Crystal & Space group & System & Functional & Remark & Result \\
\hline
TaCo & Cmcm & - & GGA-PBEsol & - & density of states within about 0.2 eV of the Fermi energy 0.536 states/eV per atom; average band velocity magnitude at E$_F$ 2.782 10⁵ m/s; Drude plasma energy ħω_p averaged over directions 3.390 eV; direction-averaged resistivity scaling figure of merit (ρ$_{0λ}$) 17.49 10⁻¹⁶ Ω m² \\
monoclinic Ga$_2$O$_5$Ti & C2/c & - & r²SCAN & - & Fröhlich coupling constant α for electrons 3.61; conduction-band polaron binding energy 268 meV; mean longitudinal optical phonon energy 71 meV \\
tetragonal Ag$_2$MgO$_4$Si & I-4 & - & GGA-PBEsol & doubtful & direction-averaged hole mass m$_h$ (harmonic mean) 2.258 m₀ \\
hexagonal CaCuP & P6$_3$/mmc & $\mathrm{Mg_{Cu}}$ center, in the growth limit that most favours this defect & r2SCAN with HSE06 band edges & - & formation energy with the Fermi level at midgap 1.36 eV \\
monoclinic CdCu$_2$S$_2$Se$_2$Sn & C2 & $\mathrm{F_{S}}$ center, in the growth limit that most favours this defect & r2SCAN with HSE06 band edges & - & formation energy with the Fermi level at midgap 0.99 eV \\
cubic SrTiO$_3$ (110)/tetragonal CaO$_2$ (001) stack & - & - & r2SCAN+rVV10 & - & W$_{sep}$ 1.01 J/m2; minimum atom–atom distance between film and substrate 2.19 angstrom; interfacial dipole 0.77 eV \\
Sr3CaGa2 & P4/mmm & - & BEEF-vdW & - & mean atomic volume 36.3 Å^3/atom \\
tetragonal Al$_5$CuNbRu$_5$ & I-4m2 & - & r2SCAN+rVV10 & - & density of states within about 0.4 eV of the Fermi energy 0.355 states/eV per atom \\
rhombohedral BiCa$_2$O$_6$Sc & R3 & strained +2.25% in shear between [0001] and [11-20] & r²SCAN & - & minimum optical phonon frequency ω$_{min}$ at the Γ point (imaginary modes negative) 169.5 cm⁻¹; mean electronic dielectric constant ε$_∞$ 4.401; directionally averaged long-wavelength refractive index 2.098 \\
orthorhombic BaMnPbSe$_3$ & Cmcm & - & r2SCAN+rVV10 & - & VB1–VB2 splitting in the spin channel of the VBM 0.14 eV \\
hexagonal Ba$_3$Ir$_2$LuO$_9$ & P6$_3$/mmc & - & r²SCAN & - & V$_{zz}$(Lu) 2.71 ×10²¹ V/m²; Lu quadrupolar asymmetry parameter η$_Q$ 0.00; magnitude of e²qQ/h at the Lu site 229 MHz; highest ν$_{NQR}$(Lu) 49.0 MHz \\
BiInO3 & Pna21 & - & r²SCAN & signs depend on the cell's orientation & linear electrooptic coefficient r33 (ionic term) 8.27 pm/V; linear electrooptic coefficient r13 (ionic term) 2.12 pm/V; linear electrooptic coefficient r51 (ionic term) 2.00 pm/V; linear electrooptic coefficient r23 (ionic term) 1.97 pm/V; linear electrooptic coefficient r42 (ionic term) -0.46 pm/V \\
rhombohedral O$_{24}$P$_6$SnTa$_3$ & R3 & - & r2SCAN shifted to the HSE06 gap & - & calculated absorption threshold measured from the band-gap energy 0.02 eV; direct absorption edge (α = 10 μm⁻¹) 0.89 eV; direct optical absorption coefficient α at λ = 589 nm 0.021 per μm; ideal solar conversion efficiency of a 0.5 micron thick PV cell without phonon-assisted absorption 15.8 % \\
BaCuS2 & P4/nmm & - & r²SCAN & - & mean Bader charge on barium atoms 1.49 e; mean Bader charge on copper atoms 0.59 e; mean Bader charge on sulfur atoms -1.04 e \\
orthorhombic FeSe$_{16}$VW$_6$ & Pmm2 & - & r2SCAN+rVV10 & - & mean atomic volume 20.6 Å^3/atom \\
orthorhombic ordered Cd$_{0.2}$Zn$_{0.8}$Se$_{0.8}$Te$_{0.2}$ & Imm2 & - & PET-MAD-S 1.6 (machine-learned potential) & without LO-TO splitting & ω$_{max}$(Γ) 228 cm⁻¹ \\